Calculated properties

crystal  space group  case  theory  result
PtZn7Cd  Fmm2  -  MACE-MPA-0 (machine-learned potential)  lowest optical phonon at the zone centre (negative if imaginary) 57.44 cm⁻¹
Tl2H2I3Br  Fmm2  -  HSE06  lowest optical phonon at the zone centre (negative if imaginary) 11.97 cm⁻¹
C49 TiSi2  -  +4.5% strain along the [001] axis, no transverse cell relaxation  r2SCAN  lowest optical phonon at the zone centre (negative if imaginary) 184.3 cm⁻¹
Ba3Sr4O7  Immm  uniaxial strain ε = -2.4% along [001]  r2SCAN  lowest optical phonon at the zone centre (negative if imaginary) 58.37 cm⁻¹; mean electronic relative permittivity 3.709; long-wavelength refractive index (mean over directions) 1.926